First-principles data

A15 Cr3Rh (Pm-3n), -1% biaxial strain in the (001) plane
functional: HSE06
atomic volume: 11.7 Å3/atom